First-principles data

We ran r2SCAN+rVV10 on Be3Te5 [P42/nnm] and found that its E_f is -0.3 eV atom⁻¹. We ran hybrid DFT (HSE06) on Ta₂RuV₂N₅ [P3m1] and found that its volume is 10 A^3/atom. We ran DFT (r2SCAN) on SrAl(BO₃)F₂ [P-62c] and found that its E_f is -3.4 eV atom⁻¹. We ran r2SCAN+rVV10 on Hg₂O(NO₃) [P2₁/c] and found that its single-crystal elastic constant C46 is -1.7 GPa. When Sc2Mg2Au3 [R-3m] is calculated with DFT (r2SCAN), the Fermi-level DOS projected onto Sc 3d orbitals (per eV per Sc atom) is 1.08 and the Fermi-level DOS projected onto Au 5d orbitals (per eV per Au atom) is 0.057. We ran DFT (r2SCAN) on Pd₂AgBi₂ [Immm] and found that its real part of the relative permittivity at 633 nm is -7.8 and its imaginary dielectric function ε_2(633 nm) is 20. When Br substituting for P in chalcopyrite ZnGeP2 [I-42d] (1 in 16) is calculated with hybrid DFT (HSE06) (remark: doubtful), the calculated largest energy gap near the Fermi level is 0.706 eV. Experiment gives undoped ZnGeP2 (chalcopyrite, I-42d) a band gap of 2.2 eV (298 K). We ran HSE06 with spin–orbit coupling on Ba₂SrIn₂As₄ [C2/m] and found that its intrinsic thermopower at 600 K is -262 uV/K and its intrinsic thermopower at 900 K is -190 uV/K. When AgIrCl₂F₄ [C2/m] is calculated with DFT (r2SCAN), the mean force-constant self-term for Ag is 57 N/m, the mean force-constant self-term for Ir is 701 N/m, the mean force-constant self-term for Cl is 111 N/m and the mean force-constant self-term for F is 143 N/m. When Fm-3m TiN(100) on C2/m AlNbO4(001) is calculated with r2SCAN+rVV10 with HSE06 band edges (remark: this method failed a lab check: a barrier's change between two metals on one substrate), the n-type barrier height is 0.372 eV and the p-type barrier height is 4.74 eV. We ran DFT (r2SCAN) on SnIrO₄ [Cmmm] and found that its modulus of elasticity in shear is 89.3 GPa, its Young's modulus is 238 GPa, its lateral contraction ratio ν is 0.33, its ρ_calc is 9.04 g cm⁻³, its hydrostatic bulk modulus is 228 GPa and its universal anisotropy index A^U is 3.0. We ran r2SCAN shifted to the HSE06 gap on Ba₂Cu₂GaF₁₂ [P-1] and found that its calculated onset energy in excess of the band gap E_g is 0.08 eV, its optical absorption edge at 10 μm⁻¹ (direct transitions only) is 0.89 eV and its optical absorption coefficient for vertical transitions at a wavelength of 589 nm is 0.35 per μm. When Rb2PaCl6 [P-3m1] is calculated with r2SCAN+rVV10, the electron band mass is 8.60 m₀. When sulvanite-type Cu₃TaTe₄(110)/rhombohedral Ca₂PI(10-14) is calculated with r2SCAN+rVV10, the work of separation is 0.580 J m⁻², the shortest nearest-neighbour distance across the interface is 2.26 Å and the potential step due to the interface dipole is 0.806 eV. When C on O's site in Na2PdO2 [Immm] is calculated with r2SCAN with HSE06 band edges, the emission linewidth at 300 K for hole capture by the -1 charge state is 0.38 eV. We ran DFT (r2SCAN) on V₂MnB₂ [P4/mbm] and found that its CIE 1976 lightness is 79, its color coordinate a* is 1, its b* value is 0.00 and its chroma C* is 1. We ran DFT (r2SCAN) on ScHf₃C₄ [Pm-3m] and found that its modulus of elasticity in shear is 161 GPa and its Young's modulus is 389 GPa. We ran r2SCAN+U on CrVO₃ [P1] and found that its shortest V–O bond length is 1.94 Å and its shortest Cr–O bond length is 1.95 Å. When Rh₃InSnSe₂ [R-3m] is calculated with DFT (r2SCAN), the V_zz(Rh) is 2.16 ×10²¹ V/m², the Rh quadrupolar asymmetry parameter η_Q is 0.86, the V_zz(In) is 18.3 ×10²¹ V/m², the In quadrupolar asymmetry parameter η_Q is 0.00, the In quadrupolar coupling magnitude is 341 MHz and the position of the highest-frequency peak in the indium NQR spectrum is 56.9 MHz. When K₂GaAlF₆ [R-3] is calculated with DFT (r2SCAN), the shortest Al–F bond length is 1.82 Å, the shortest Ga–F bond length is 2.50 Å and the shortest K–F bond length is 2.68 Å. We ran DFT (r2SCAN) on CaZnAgGa [F-43m] (fixed CaMgAgGa cell) and found that its nearest-neighbor distance averaged over all atoms is 3.019 Å and its avg. NN distance at the Zn site (8 neighbors) is 3.019 Å. When Hf₅Al₃N [P6₃/mcm] is calculated with DFT (r2SCAN), the net spin moment is 0.0 μ_B/atom. When WCrAl [P3m1] is calculated with DFT (r2SCAN), the reflectance at 450 nm is 57 %, the reflectance at 550 nm is 58 %, the reflectance at 633 nm is 56 % and the reflectance at 650 nm is 57 %. We ran r2SCAN shifted to the HSE06 gap on Sr₂NpN₃ [Cmc2₁] and found that its refractive index along the a axis at 589 nm is 2.79, its refractive index along the b axis at 589 nm is 3.35 and its refractive index at 589 nm for light polarized along c is 2.69.